Computed values

Compound & Symmetry & Functional & Result \\
\hline
rhombohedral Ba$_4$PdO$_6$ & R$\bar{3}$c & r2SCAN meta-GGA & electron DOS effective mass 9.6 m_e; effective density of states in the conduction band at 300 K 7.5e+20 per cm³; E$_{CB2}$ − E$_{CB1}$ 0.00 eV; hole effective mass 1.5 m_e; density of states effective mass of holes 1.5 m_e; effective density of states in the valence band at 300 K 4.5e+19 per cm³ \\
green phase Er211 & - & r2SCAN meta-GGA & electron DOS effective mass 12 m_e; effective density of states in the conduction band at 300 K 1e+21 per cm³; splitting between the lowest CB and the next like-spin CB 0.00 eV; hole effective mass 16 m_e; density of states effective mass of holes 13 m_e; effective density of states in the valence band at 300 K 1.2e+21 per cm³ \\
CsIBr4 & C2/c & r²SCAN+rVV10 & electron DOS effective mass 7.9 m_e; effective density of states in the conduction band at 300 K 5.5e+20 per cm³; E$_{CB2}$ − E$_{CB1}$ 0.00 eV; hole effective mass 3.4 m_e; density of states effective mass of holes 7.4 m_e; effective density of states in the valence band at 300 K 5e+20 per cm³ \\
tetragonal CuMoF$_6$ & I4/mmm & r²SCAN+U & electron DOS effective mass 1.1 m_e; effective density of states in the conduction band at 300 K 3e+19 per cm³; splitting between the lowest CB and the next like-spin CB 2.39 eV; separation between the spin-up and spin-down conduction band minima 1.37 eV; hole effective mass 5.8 m_e; density of states effective mass of holes 11 m_e \\
C8H24Br2N4 & P21/c & r²SCAN+rVV10 & electron DOS effective mass 1.3 m_e; effective density of states in the conduction band at 300 K 3.8e+19 per cm³; E$_{CB2}$ − E$_{CB1}$ 0.17 eV; hole effective mass 5.3 m_e; density of states effective mass of holes 6.4 m_e; effective density of states in the valence band at 300 K 4.1e+20 per cm³ \\
triclinic C$_{17}$H$_{13}$AgClN$_3$S & P$\bar{1}$ & r²SCAN+rVV10 & electron DOS effective mass 5.8 m_e; effective density of states in the conduction band at 300 K 3.5e+20 per cm³; E$_{CB2}$ − E$_{CB1}$ 0.02 eV; hole effective mass 14 m_e; density of states effective mass of holes 11 m_e; effective density of states in the valence band at 300 K 9.5e+20 per cm³ \\
cubic Cs$_2$NaNbBr$_6$ & Fm$\bar{3}$m & r²SCAN+rVV10 & electron DOS effective mass 5.8 m_e; effective density of states in the conduction band at 300 K 3.5e+20 per cm³; splitting between the lowest CB and the next like-spin CB 0.77 eV; hole effective mass 6.0 m_e; density of states effective mass of holes 5.3 m_e; effective density of states in the valence band at 300 K 3.1e+20 per cm³ \\
monoclinic Cs$_3$Ce$_2$PuSe$_6$ & C2/m & r²SCAN+rVV10 & electron DOS effective mass 12 m_e; effective density of states in the conduction band at 300 K 1e+21 per cm³; splitting between the lowest CB and the next like-spin CB 0.06 eV; separation between the spin-up and spin-down conduction band minima 0.60 eV; density of states effective mass of holes 15 m_e; effective density of states in the valence band at 300 K 1.5e+21 per cm³ \\
triclinic Tl₃UCl₇ & P1 & r²SCAN+U & electron DOS effective mass 11 m_e; effective density of states in the conduction band at 300 K 8.7e+20 per cm³; splitting between the lowest CB and the next like-spin CB 0.18 eV; separation between the spin-up and spin-down conduction band minima 1.04 eV; hole effective mass 4.5 m_e; density of states effective mass of holes 2.4 m_e \\
C15H12N2OS & P-1 & r²SCAN+rVV10 & electron DOS effective mass 7.4 m_e; effective density of states in the conduction band at 300 K 5e+20 per cm³; E$_{CB2}$ − E$_{CB1}$ 0.30 eV; hole effective mass 5.5 m_e; density of states effective mass of holes 4.4 m_e; effective density of states in the valence band at 300 K 2.3e+20 per cm³ \\
monoclinic K$_2$CaThSe$_4$ & P2/m & r²SCAN+rVV10 & electron DOS effective mass 1.0 m_e; effective density of states in the conduction band at 300 K 2.6e+19 per cm³; E$_{CB2}$ − E$_{CB1}$ 0.83 eV; hole effective mass 1.5 m_e; density of states effective mass of holes 2.5 m_e; effective density of states in the valence band at 300 K 1e+20 per cm³ \\
cubic Fr$_2$BiCuCl$_6$ & Fm$\bar{3}$m & r²SCAN+rVV10 & electron DOS effective mass 1.0 m_e; effective density of states in the conduction band at 300 K 2.6e+19 per cm³; E$_{CB2}$ − E$_{CB1}$ 1.74 eV; hole effective mass 0.61 m_e; density of states effective mass of holes 1.7 m_e; effective density of states in the valence band at 300 K 5.5e+19 per cm³ \\
tetragonal Na$_2$EuSiO$_4$ & I$\bar{4}$2m & r2SCAN meta-GGA & electron DOS effective mass 0.27 m_e; effective density of states in the conduction band at 300 K 3.5e+18 per cm³; splitting between the lowest CB and the next like-spin CB 0.85 eV; separation between the spin-up and spin-down conduction band minima 0.32 eV; density of states effective mass of holes 38 m_e; effective density of states in the valence band at 300 K 5.9e+21 per cm³ \\
monoclinic C$_{14}$H$_{11}$N$_3$O$_4$ & P2$_1$ & r²SCAN+rVV10 & electron DOS effective mass 5.0 m_e; effective density of states in the conduction band at 300 K 2.8e+20 per cm³; E$_{CB2}$ − E$_{CB1}$ 0.00 eV; hole effective mass 2.8 m_e; density of states effective mass of holes 6.8 m_e; effective density of states in the valence band at 300 K 4.5e+20 per cm³ \\
monoclinic MnUF$_6$·3H$_2$O & C2/c & r²SCAN+U & electron DOS effective mass 24 m_e; effective density of states in the conduction band at 300 K 2.9e+21 per cm³; splitting between the lowest CB and the next like-spin CB 0.00 eV; separation between the spin-up and spin-down conduction band minima 1.03 eV; hole effective mass 24 m_e; density of states effective mass of holes 11 m_e \\
tetragonal K₅UBr₈ & I4̄ & r²SCAN+U & electron DOS effective mass 13 m_e; effective density of states in the conduction band at 300 K 1.2e+21 per cm³; splitting between the lowest CB and the next like-spin CB 0.03 eV; separation between the spin-up and spin-down conduction band minima 0.77 eV; hole effective mass 27 m_e; density of states effective mass of holes 8.2 m_e \\